## HfNbGe2 [P4/mmm]
PW91 results
density of states within about 0.2 eV of the Fermi level: 0.604 states/eV per atom
mean Fermi velocity: 4.010 10⁵ m/s